Simulation summary

YZn2FeTi2(PO4)6 (R3) by r2SCAN+U -> conventional cell volume (hexagonal axes) 1347 Å³, number of atoms in the cell 108, volume per atom 12.47 Å³
AlCsTe2 (C2/c, no. 15) by r2SCAN+rVV10 -> conventional cell volume (Z = 4) 642.6 Å³, volume per atom 40.16 Å³
Bi3La (Pm-3m, no. 221) by MACE-MPA-0 (machine-learned potential) -> cell volume 126.1 Å³, number of formula units Z 1, volume per atom 31.53 Å³
wurtzite GaAs (P63mc, no. 186) by TPSSh -> unit-cell volume 91.73 Å³, number of atoms in the cell 4, volume per atom 22.93 Å³
CdCu2Si3Se8 (I-4, no. 82) by r2SCAN meta-GGA -> conventional cell volume (56 atoms) 1336 Å³
GaZnCuBa (R3m, no. 160) by r2SCAN meta-GGA -> unit cell volume (hexagonal axes) 283.4 Å³, number of atoms in the cell 12
RhCoPt2 (P4/mmm) by DFT (PBE) -> conventional cell volume 113.8 Å³, number of formula units Z 2, volume per atom 14.22 Å³
ZnAgPd2 (P4/mmm, no. 123) by DFT (PBEsol) -> volume of the unit cell (Z = 1) 58.48 Å³
Ag2Pd5Hf13 (P4/mmm, no. 123) by r2SCAN meta-GGA -> unit cell volume (Z = 1) 389.8 Å³
Heusler Co2MnGe by DFT (PBEsol) -> unit cell volume 180.7 Å³, number of atoms in the cell 16, volume per atom 11.29 Å³
W2OsFeNa4O12 (P-1, no. 2) by r2SCAN+U -> volume of the unit cell 222.2 Å³, number of formula units Z 1, volume per atom 11.11 Å³
cubic ZrBaO3 by vdW-DF-cx -> unit cell volume (Z = 1) 73.50 Å³